Calculated properties

r2SCAN+SOC predicts that CaYCuTe$_{2}$Se (Cmcm, No. 63) (remark: The undoped crystal's own electrons and holes change the coefficient by 10 μV/K or more up to 10¹⁹ per cm³ at 900 K, and the second set's often at heavier doping and lower temperature too. Those values hang on the gap, and on giving electrons and holes the same relaxation time. r2SCAN usually makes a gap too narrow. HSE06 gives these bands a gap of 1.01 eV) has a undoped conductivity over relaxation time (600 K) of 0.0042 ×10¹⁸ per Ω m s and a undoped conductivity over relaxation time (900 K) of 0.073 ×10¹⁸ per Ω m s. HSE06+SOC gives Li$_{2}$PtH$_{2}$ (Immm, No. 71) a undoped conductivity over relaxation time (a, 300 K) of 590 ×10¹⁸ per Ω m s, a undoped conductivity over relaxation time (a, 600 K) of 580 ×10¹⁸ per Ω m s, a undoped conductivity over relaxation time (a, 900 K) of 570 ×10¹⁸ per Ω m s, a undoped conductivity over relaxation time (b, 300 K) of 500 ×10¹⁸ per Ω m s, a undoped conductivity over relaxation time (b, 600 K) of 500 ×10¹⁸ per Ω m s and a undoped conductivity over relaxation time (b, 900 K) of 510 ×10¹⁸ per Ω m s.